1. InGa2AlP4 (P-4m2): SCAN reciprocal of the direction-averaged inverse hole effective mass 0.250 m0